TASK run on NaLi2MoF6 (R-3) (remark: another spin order may be lower) finished: total magnetic moment = 3.0 μB/formula unit